formula & symmetry & theory & volume [Å³ per atom] \\
\hline
TaMnP & P-62m & r2SCAN & 13.3 \\